orthorhombic La3Pd (space group Pnma); r2SCAN; permittivity at 633 nm (ε1) -13; permittivity at 633 nm (ε2) 17
Nb3CrGa2C2 (space group P3m1); r2SCAN; net moment 0.28 μB per atom
a-(ZrO2)0.528(Ta2O5)0.227(HfO2)0.16(SiO2)0.086; r2SCAN+rVV10 (remark: a learned potential made the glass; this method failed its lab check; its conductivities tend to be low); Allen-Feldman thermal conductivity (600 K) 0.953 W/(m K)
tetragonal SrZn4Ge3 (space group P4/mmm); MACE-MPA-0 (machine-learned potential) (remark: without LO-TO splitting); top optical phonon 219 cm⁻¹